| crystal | symmetry | functional | magnetic moment [μB per formula unit] |
|---|---|---|---|
| GaZnCuSrS₄ | P3₁ | r2SCAN | 0.00 |